Task: estimate the r2SCAN result for Cu2HfTe2Se in C2/m.
Answer: unit cell volume (Z = 4) 572.4 Å³

Task: estimate the rev-vdW-DF2 result for BiSCl in P63mc.
Answer: unit cell volume 168.1 Å³, number of atoms in the cell 6 and volume per atom 28.01 Å³

Task: estimate the rev-vdW-DF2 result for BiP6 in P-1.
Answer: unit cell volume (Z = 1) 142.4 Å³

Task: estimate the SevenNet-l3i5 (machine-learned potential) result for K2TaBiO6 in Fm-3m.
Answer: unit cell volume 562.9 Å³ and number of formula units Z 4

Task: estimate the r2SCAN result for Y2Sc2GaN5 in Immm.
Answer: unit cell volume 250.4 Å³ and number of formula units Z 2

Task: estimate the PET-MAD-S 1.6 (machine-learned potential) result for AgSc3As2Te2 in P-4m2.
Answer: unit cell volume 228.6 Å³ and number of atoms in the cell 8

Task: estimate the r2SCAN+U result for SrCuO2 in Cmcm.
Answer: unit cell volume 228.3 Å³, number of atoms in the cell 16 and volume per atom 14.27 Å³

Q: What does r2SCAN give for BaAl2Se4 in I4/m?
A: The unit cell volume is 403.3 Å³ and the number of formula units Z is 2.

Q: What does r2SCAN give for KCu3Te2 in C2/m?
A: The unit cell volume (24 atoms) is 565.2 Å³ and the volume per atom is 23.55 Å³.

Task: estimate the r2SCAN result for YMgPd4Zn2 in R-3m.
Answer: unit cell volume (hexagonal axes, 24 atoms) 392.6 Å³

Q: What does r2SCAN give for Pt4BeZn3 in P4/mmm?
A: The unit cell volume is 107.6 Å³ and the number of atoms in the cell is 8.

Q: What does r2SCAN give for Sn3Ge2Si in P3m1?
A: The unit cell volume is 340.5 Å³ and the number of atoms in the cell is 12.